DFT results

According to DFT-r2SCAN, Sc3Mn [Cmcm] has a ΔHf of -0.02 eV per atom.

At the BEEF-vdW level, D03 Fe3Ga [Fm-3m] shows a ΔHf of -0.07 eV per atom.

Experimentally, CoP3 (Im-3) has a formation enthalpy of -204.7 kJ/mol (298 K, relative to white phosphorus). At the DFT-r2SCAN level, CoP3 [Im-3] shows a ΔHf of -0.51 eV per atom.

At the r2SCAN+rVV10 level, AgAlSiTe4 [#82] shows a ΔHf of -0.27 eV per atom.

At the DFT-HSE06 level, PtNiCu3Al5 intermetallic [#99] shows a ΔHf of -0.50 eV per atom.

At the SevenNet-l3i5 (machine-learned potential) level, O8SiTi2Zr [#65] shows a ΔHf of -2.92 eV per atom.

At the DFT-r2SCAN level, lithium yttrium manganese sulfide (LiY2MnS5) [#36] shows a ΔHf of -1.83 eV per atom.

At the DFT-r2SCAN level, tungsten manganese phosphide (WMn2P12) [#15] shows a ΔHf of -0.32 eV per atom.

According to r2SCAN+rVV10, a random solid solution of AgGa0.5In0.5Se2 [#122] has a ΔHf of -0.50 eV per atom.

According to DFT-r2SCAN, Ca4IrSn12 [Im-3m] has a ΔHf of -0.33 eV per atom.

According to DFT-r2SCAN, a random alloy of Gd3Nb0.2Sb0.8O7 [Cmcm] has a ΔHf of -3.24 eV per atom.

At the r2SCAN+U level, Fe2Mn3O24P6Sn [#1] shows a ΔHf of -2.23 eV per atom.

At the DFT-r2SCAN level, Ag3NaSc3Se8Y [#166] shows a ΔHf of -1.42 eV per atom.

According to r2SCAN+D3(BJ), Al2Mg2Se3Te2 [#164] has a ΔHf of -1.04 eV per atom.

At the DFT-r2SCAN level, strontium tantalum oxide (Sr3Ta2O7) [#139] shows a ΔHf of -3.10 eV per atom.

According to DFT-r2SCAN, BeCrCm3S7 [P63] has a ΔHf of -1.81 eV per atom.